Q: What does DFT (PBEsol) give for VSe (space group Cmcm)?
A: The cell volume (Z = 4) is 133.2 Å³.

Q: What does r²SCAN+rVV10 give for TlBiO$_2$ (space group P2$_1$/m)?
A: The cell volume (8 atoms) is 160.2 Å³.

Task: estimate the PET-OMat-S (machine-learned potential) result for GeHf5N8 (space group I-4).
Answer: cell volume (Z = 2) 412.8 Å³ and volume per atom 14.74 Å³

Q: What does r2SCAN meta-GGA give for HfWC$_2$ (space group P6$_3$/mmc)?
A: The cell volume is 89.44 Å³ and the number of formula units Z is 2.

Q: What does rVV10 give for CdCoS2 (space group P-4m2) (remark: not the ground state)?
A: The cell volume (4 atoms) is 84.56 Å³.

Q: What does r2SCAN meta-GGA give for CaYRh$_2$In$_4$ (space group Amm2)?
A: The cell volume is 349.6 Å³, the number of formula units Z is 2 and the volume per atom is 21.85 Å³.

Q: What does DFT (PBEsol) give for CaMg$_2$Se$_2$S (space group Imm2)?
A: The cell volume is 252.6 Å³ and the number of atoms in the cell is 12.

Q: What does DFT (PBEsol) give for Li$_3$Mg$_2$Cr$_3$O$_8$ (space group F222)?
A: The cell volume (Z = 4) is 550.4 Å³.

Task: estimate the r2SCAN meta-GGA result for Ba$_4$PdAg$_3$ (space group Pmm2).
Answer: cell volume 278.5 Å³ and number of atoms in the cell 8

Task: estimate the HSE06 hybrid DFT result for Ta$_6$CN$_5$ (space group Amm2).
Answer: cell volume (Z = 2) 273.1 Å³

Q: What does HSE06 hybrid DFT give for SnS2 (space group Pbcn)?
A: The cell volume (Z = 4) is 265.9 Å³.

Q: What does DFT (PBEsol) give for BaSrV2O6 (space group P-6m2)?
A: The cell volume (10 atoms) is 128.9 Å³.

Q: What does r2SCAN meta-GGA give for Sr$_2$ZnIn$_3$ (space group Cm)?
A: The cell volume (Z = 2) is 337.3 Å³.

Task: estimate the r2SCAN meta-GGA result for ordered CsBa$_{0.5}$Sr$_{0.5}$Br$_3$ (space group P2$_1$/c).
Answer: cell volume (20 atoms) 867.2 Å³

Q: What does r2SCAN meta-GGA give for Tl4RuF6 (space group R-3c)?
A: The cell volume (hexagonal axes) is 1239 Å³, the number of formula units Z is 6 and the volume per atom is 18.78 Å³.

Task: estimate the mBEEF result for Au$_3$Li (space group Fmmm).
Answer: cell volume 252.3 Å³, number of atoms in the cell 16 and volume per atom 15.77 Å³

Q: What does DFT (PBEsol) give for RbBrF$_6$ (space group R$\bar{3}$m)?
A: The cell volume (hexagonal axes, 24 atoms) is 402.8 Å³ and the volume per atom is 16.78 Å³.

Task: estimate the MACE-MPA-0 (machine-learned potential) result for Co$_2$Pt$_3$Mn$_4$ (space group C2/m).
Answer: cell volume 248.3 Å³ and number of atoms in the cell 18

Q: What does r²SCAN+rVV10 give for Ca$_5$Sn$_3$ (space group P6$_3$/mcm)?
A: The cell volume is 509.4 Å³ and the number of formula units Z is 2.

Q: What does DFT (PBEsol) give for ScInW$_2$O$_8$ (space group P$\bar{3}$m1)?
A: The cell volume (12 atoms) is 213.4 Å³.

Q: What does HSE06 hybrid DFT give for Pd$_3$Cd (space group Pmm2)?
A: The cell volume (4 atoms) is 64.03 Å³.

Q: What does r²SCAN+rVV10 give for Cs$_3$Y$_2$PaSe$_6$ (space group C2/m)?
A: The cell volume is 772.6 Å³ and the number of formula units Z is 2.

Task: estimate the r2SCAN meta-GGA result for NiGe3 (space group C2/m).
Answer: cell volume 2556 Å³ and number of atoms in the cell 144

Q: What does DFT (PBE) give for EuIn$_2$ (space group P$\bar{3}$m1)?
A: The cell volume is 427.8 Å³ and the number of formula units Z is 5.